DFT results

Crystal  Space group  Method  Lowest ω_opt(Γ) (< 0 if imaginary) [1/cm]  Mean linear expansion coefficient α at 300 K [10⁻⁶/K]  Mean Gruneisen parameter ⟨γ⟩ (300 K)  Constant-pressure heat capacity (Cp) at 300 K [J/(mol K)]  Entropy at 298.15 K [J/(mol K)]  measured
magnesium molybdate (MgMoO4)  Cmcm, #63  PET-OMAD-S (machine-learned potential)  101.0  13.14  0.908  111.60  112.92  MgMoO4 (C2/m): heat capacity 26.57 cal/(mol K) (298 K), standard entropy 118.8 J/(mol K) (298 K)